Computed values

- rhombohedral LiPb(11-20) grown on orthorhombic Zn<sub>2</sub>SnO<sub>4</sub>(010) [spinel (110)]: r²SCAN+rVV10 shortest distance across the interface 1.79 Å, interfacial dipole energy -0.44 eV
- hexagonal BaAg<sub>5</sub>(11-21) grown on orthorhombic AlInN<sub>2</sub>(010) [wurtzite (10-10)]: r²SCAN+rVV10 shortest distance across the interface 2.26 Å, interfacial dipole energy -1.28 eV